Calculated properties

| compound | symmetry | case | theory | result |
|---|---|---|---|---|
| CdZn7SeTe7 | Pm | neutral Te vacancy (site 1 of 7), 32-atom cell, from the pure elements | r²SCAN | energy of formation 3.75 eV |
| Cu8Al2Si | C2/m, no. 12 | - | r²SCAN | perceptual lightness L* 81; colour parameter a* 4; CIELAB b* (+ yellow, − blue) 2; CIELAB chroma 4 |
| YPtAs | P6_3mc, no. 186 | - | HSE06 | bulk modulus B 119 GPa |
| InVO4 | Cmcm, no. 63 | - | HSE06+BSE | binding energy of the first direct exciton 1.049 eV; E_opt (first bright exciton) 3.745 eV; refractive index at 589 nm including excitonic effects 2.104 |
| CaAg2GeSi | I4mm | - | MACE-MPA-0 (machine-learned potential) | average volume per atom 20.3 A^3/atom |
| ZnBeGe2N4 | I-4, no. 82 | - | r²SCAN | highest longitudinal piezoelectric constant e 0.18 C m⁻²; effective d33 along the optimum direction 0.6 pC/N; maximum shear piezoelectric charge constant 1.4 pC/N; absolute value of the hydrostatic piezoelectric modulus dh 0.0 pC/N; piezoelectric voltage constant g33 maximized over crystal orientation 6.9 mV m/N; largest electromechanical coupling k_t² 0.1 % |
| C13H8Cl2O | C2/c, no. 15 | - | r2SCAN+rVV10 | electron effective mass at 2° from the c axis 3.0 mₑ; electron effective mass along [010] 7.5 mₑ; effective mass of electrons at an angle of 2° to the normal of the (100) plane 22 mₑ |
| BaRh2As2 | I4/mmm, no. 139 | fixed BaRh2P2 cell | PBEsol | calculated VBM–CBM gap 0.00 eV |
| RbNa2B6O10Br | Pnma | - | r²SCAN | Vzz at the Rb nucleus -5.34 ×10²¹ V/m²; quadrupole asymmetry parameter for rubidium 0.55; unsigned quadrupole coupling constant (QCC) of Rb 17.2 MHz; highest-frequency Rb NQR line 9.03 MHz; Vzz at the Br nucleus 0.90 ×10²¹ V/m²; quadrupole asymmetry parameter for bromine 0.51 |
| W3Mo2S10 | Cm, no. 8 | 2D sheet, 2L | r2SCAN+D3(BJ) | cleavage energy 0.48 J/m^2 |
| Co3CuAl2 | P4mm, no. 99 | - | AM05 | calculated VBM–CBM gap 0.00 eV |
| Rh2CoSn | I4/mmm, no. 139 | - | PBEsol | ρ (I ∥ a) at 300 K 12 uOhm cm; resistivity ρc at T = 300 K 7.2 uOhm cm |